As₂BaSrZn (space group Cmc2₁), (100) slab, As2BaSrZn termination above As2BaSrZn, from the bulk band edges | r²SCAN+rVV10 | surface electron affinity: 2.75 eV
wolframite-type manganese tungstate, (011) slab, O termination above Mn, from the bulk band edges | r²SCAN+U | surface electron affinity: 2.87 eV
OSeZn₂ (space group I4̄2d), (110) slab, Zn termination above OSe, from the bulk band edges | HSE06 hybrid DFT | surface electron affinity: 4.48 eV
SSb₆Te₈ (space group Cm), two-dimensional (2D) nanosheet, 1-layer slab | HSE06+D3 (remark: doubtful) | surface electron affinity: 4.27 eV
F₅K₂PdRb (space group P4/mbm), (101) slab, F termination above F, RbPd (out of RbPdF) and F, from the bulk band edges | r2SCAN meta-GGA | surface electron affinity: 3.93 eV
BiGeSbTe₄, two-dimensional (2D) nanosheet, biaxially strained in plane by +2.4% | DFT-LDA (remark: doubtful) | electron affinity: 5.43 eV
C₂₄H₂₈B₂CaN₁₆O₂ (space group P1̄), (101̄) slab, H termination above H and HN, from the bulk band edges | HSE06 hybrid DFT | surface electron affinity: 0.92 eV
BeAl2SiN4 (space group I-42m), (110) surface, ending in Al2N2 over BeSiN2, from the bulk band edges | HSE06 hybrid DFT | surface electron affinity: 1.84 eV
CoO₄PdZn (space group Imma), (101) slab, Zn termination above 3 O, from the bulk band edges | HSE06 hybrid DFT | surface electron affinity: 5.07 eV
CdS (cadmium sulfide) (space group R3m), (112̄0) slab, 10.3 Å thick | r²SCAN+D3(BJ)-ATM | surface electron affinity: 4.17 eV; vs experiment: CdS (P63mc): surface electron affinity 4.5 eV
HKNaP (space group P3m1), (112̄0) slab, 12.4 Å thick | r2SCAN meta-GGA | surface electron affinity: 1.44 eV
BaCa2Te3 (space group P-3m1), (10-10) surface, ending in half a plane of BaTe over CaTe, from the bulk band edges | r²SCAN+rVV10 | surface electron affinity: 2.69 eV
melilite-type Be₂GeO₇Y₂, (101) slab, BeO (out of BeO₂) termination above O (out of BeO₂) and YO, from the bulk band edges | HSE06 hybrid DFT | surface electron affinity: 1.76 eV
Ca(N₃)₂ (calcium azide) (space group Fddd), (001) slab, a half layer of N termination above Ca, from the bulk band edges | r2SCAN meta-GGA | surface electron affinity: 3.73 eV
Ba2CePtO6 (space group Fm-3m), (111) surface, ending in half a plane of Pt over BaO3, from the bulk band edges | r2SCAN meta-GGA | surface electron affinity: 2.94 eV
F₂₂Sr₅Zr₃ (space group P2₁2₁2), (001) slab, Sr termination above Sr and 2 F, from the bulk band edges | HSE06 hybrid DFT | surface electron affinity: 1.42 eV
ordered MoS₁.₄Se₀.₂Te₀.₄ (space group Cm), two-dimensional (2D) nanosheet, 1-layer slab | rVV10 (remark: doubtful) | surface electron affinity: 4.25 eV
NiO₁₀P₂V₂ (space group P2₁/c), (010) slab, O termination above V, from the bulk band edges | HSE06 hybrid DFT | surface electron affinity: 5.70 eV
BaSi7N10 (space group Pc), (010) surface, ending in N over Ba, 2 Si and 2 N, from the bulk band edges | HSE06 hybrid DFT | surface electron affinity: 0.23 eV
RbTmS2 (space group R-3m), (0001) surface, ending in half a plane of Rb over S, from the bulk band edges | HSE06 hybrid DFT (remark: The ionisation energy lies outside the usual range, so it may be wrong; 4f levels left out) | surface electron affinity: -1.22 eV
CaP2O6 (space group P21/c), (001) surface, ending in O over PO2 and O, from the bulk band edges | r2SCAN meta-GGA | surface electron affinity: 3.44 eV
NiVO3 (space group P-1), (10-1) surface, ending in O over 2 O, from the bulk band edges | r²SCAN+U | surface electron affinity: 4.53 eV
LiHSeO₃ (lithium hydrogen selenite) (space group P2₁2₁2₁), (102) slab, LiHO₂ termination above O, from the bulk band edges | HSE06 hybrid DFT | surface electron affinity: 1.85 eV
PtSSe₃Zr (space group Pm), two-dimensional (2D) nanosheet, 2L | r²SCAN+D3(BJ) (remark: doubtful) | surface electron affinity: 4.83 eV
ScPb2BiO6 (space group P21/c), (010) surface, 5.8 Å film | r2SCAN meta-GGA | surface electron affinity: 3.63 eV
La5Si3O13 (space group P63/m), (10-10) surface, ending in 2 O over SiO, from the bulk band edges | r2SCAN meta-GGA | surface electron affinity: 3.67 eV
CoSbS (cobalt antimony sulfide) (space group P2₁3), (110) slab, 2 Sb termination above CoSbS, from the bulk band edges | r2SCAN meta-GGA | surface electron affinity: 4.10 eV
γ-lithium thiophosphate, (100) slab, Li termination above S, from the bulk band edges | HSE06 hybrid DFT | surface electron affinity: 2.06 eV
AlFeLa₂O₆ (space group I4/m), (100) slab, 10.8 Å thick | WC (remark: not the ground state) | surface electron affinity: 4.47 eV
CrLa₃O₆S₃W (space group P6₃/m), (101̄0) slab, a half layer of Cr termination above S, from the bulk band edges | r2SCAN meta-GGA | surface electron affinity: 3.30 eV
Sr2V2O7 (space group C2/m), (110) surface, 5.9 Å film | LDA+U | surface electron affinity: 2.68 eV
Cd₂Se₃Zn, slab model of the (110) surface, ~8 Å slab cut parallel to {21-30} of the hexagonal parent structure, with Te occupying the outermost Se sites | r2SCAN meta-GGA | electron affinity: 3.81 eV